[HSE06 hybrid DFT] BaMnCm2S5 (I4/mcm, No. 140): calculated smallest valence-to-conduction band separation at the same k-point = 2.29 eV, calculated band gap in the presence of spin-orbit coupling = 2.25 eV
[r²SCAN+rVV10] C16H24N2NiO10S2 (P-1, No. 2): minimum hydrogen–oxygen bond distance d_min = 0.97 angstrom, minimum hydrogen–carbon bond distance d_min = 1.08 angstrom, minimum carbon–oxygen bond distance d_min = 1.25 angstrom, minimum nitrogen–oxygen bond distance d_min = 1.30 angstrom, minimum nitrogen–carbon bond distance d_min = 1.36 angstrom, minimum carbon–sulfur bond distance d_min = 1.74 angstrom
[r2SCAN meta-GGA] Ca3Ni4Sn4 (I-43m, No. 217): Ni quadrupolar coupling magnitude = 3.78 MHz, maximum nickel nuclear quadrupole resonance (NQR) frequency = 1.89 MHz, Vzz(Sn) = -19.5 ×10²¹ V/m², (Vxx − Vyy)/Vzz at the Sn site = 0.00
[MACE-MPA-0 (machine-learned potential)] Ti2ZnGa3 (Cmmm, No. 65), -1% uniaxial deformation along [100]: energy relative to the unstrained structure = 0.612 meV atom⁻¹, σ (uniaxial, tension positive) = -1.263 GPa
[r²SCAN+rVV10] CoInSn2Te (P4/mmm): Co 3d PDOS at EF (states/eV/Co atom) = 0.29, In 5s PDOS at EF (states/eV/In atom) = 0.012, In 5p PDOS at EF (states/eV/In atom) = 0.057, Sn 5s PDOS at EF (states/eV/Sn atom) = 0.031, Sn 5p PDOS at EF (states/eV/Sn atom) = 0.045, Te 5s PDOS at EF (states/eV/Te atom) = 0.004
[r²SCAN+U] CoAs2O6 (P-31m, No. 162), for T = 300 K: median mean free path of heat carriers = 49 nm, median speed of heat-carrying phonons = 3.9 km/s, median phonon lifetime (heat-carrying modes) = 12 ps
[r²SCAN+rVV10] Ba2OIF (Cmme, No. 67): conduction-band effective mass = 0.60 m0
[r²SCAN+rVV10] bcc W(110)/Ni3P(110) stack: ideal work of separation (W_sep) = 4.16 J m-2, shortest distance across the interface = 2.39 angstrom, ΔΦ (W relative to Ni3P) = 0.195 eV
[r2SCAN meta-GGA] SrPt2InSn (P21/m): ε2 at 3 eV excluding the intraband (Drude) term = 6.7, ε2 at 5 eV excluding the intraband (Drude) term = 5.8
[r2SCAN meta-GGA] Ni2PtSn (Fm-3m): unscreened plasma frequency = 6.35 eV, square root of the mean-square Fermi velocity = 6.20 ×10⁵ m/s, ρ·λ = 7.60 ×10⁻¹⁶ Ω m²
[r²SCAN+rVV10 with HSE06 band edges] InAl3Sb4 (P-43m, No. 215), V_{In} center: ZPL (e⁻ capture at q = -1) = 0.87 eV, structural relaxation energy after a defect of charge -1 captures an electron = 0.16 eV, average phonon energy for electron capture in charge state -1 = 22 meV, free-to-bound emission peak (radiative electron capture, initial q = -1) = 0.71 eV
[r2SCAN meta-GGA] KNaS2O7 (P-1): modulus of rigidity (G) = 12.8 GPa, Young's modulus of elasticity = 33.1 GPa, Poisson ratio (ν) = 0.30, mass per unit volume = 2.59 g cm⁻³, modulus of hydrostatic compression = 26.0 GPa, A^U = 1.3